At the DFT (LDA) level, In2Ag2Si (Cm) shows a unit cell volume (10 atoms) of 188.1 Å³.